Crystal	Space group	Functional	Remark	Result
TiRhAs	Pnma	the RPA on formation and cohesion (on r2SCAN's orbitals)	from hcp Ti	formation energy by the RPA -0.93 eV per atom
Hf2Mg	P63/mmc	the RPA on formation and cohesion (on r2SCAN's orbitals)	-	formation energy by the RPA 0.09 eV per atom; cohesive energy by the RPA 4.59 eV per atom